Simulation summary

Ge5SSeTe3 (Cm), +1% biaxial strain in the (001) plane; r2SCAN; lowest optical phonon frequency at Γ (imaginary shown as negative): 36.55 cm⁻¹
AlIr2Mn (P4/mmm, tetragonal); r2SCAN; lowest optical phonon frequency at Γ (imaginary shown as negative): 114.5 cm⁻¹
AlV5 (Cmmm, orthorhombic), on the lattice of Nb5Al; HSE06; lowest optical phonon frequency at Γ (imaginary shown as negative): -102.3 cm⁻¹
BrCl2Cs4H (P2/m, monoclinic); r2SCAN+D4; lowest optical phonon frequency at Γ (imaginary shown as negative): 25.23 cm⁻¹; direction-averaged optical dielectric constant: 2.457; direction-averaged n(0): 1.568
I4LiSc (C2/m, monoclinic); rVV10; lowest optical phonon frequency at Γ (imaginary shown as negative): 51.80 cm⁻¹
As3YZn3 (P6_3/mmc, hexagonal); PBEsol; lowest optical phonon frequency at Γ (imaginary shown as negative): -35.94 cm⁻¹
CuRh2V (Fm-3m, cubic), on the lattice of Rh2CuPb; PET-MAD-S 1.6 (machine-learned potential); lowest optical phonon frequency at Γ (imaginary shown as negative): 91.58 cm⁻¹
LaPdRuY (F-43m, cubic); PET-OMat-S (machine-learned potential); lowest optical phonon frequency at Γ (imaginary shown as negative): 65.35 cm⁻¹
Cu2HfSe4Tl2 (C2/m, monoclinic); SevenNet-0 (machine-learned potential); lowest optical phonon frequency at Γ (imaginary shown as negative): 21.92 cm⁻¹
AlNi4ZnZr2 (P-3m1, trigonal); PBEsol; lowest optical phonon frequency at Γ (imaginary shown as negative): 110.0 cm⁻¹; phonon-limited in-plane resistivity ρ_ab at room temperature: 22.82 μΩ·cm; c-axis electron-phonon resistivity at room temperature: 23.64 μΩ·cm; total EPC strength λ: 0.408; electronic mean free path ℓ at room temperature: 4.848 nm
Ni5Pd (Cmmm, orthorhombic); MACE-MPA-0 (machine-learned potential); lowest optical phonon frequency at Γ (imaginary shown as negative): 142.8 cm⁻¹
AuCa2In4Ni (Amm2, orthorhombic); r2SCAN; lowest optical phonon frequency at Γ (imaginary shown as negative): 68.83 cm⁻¹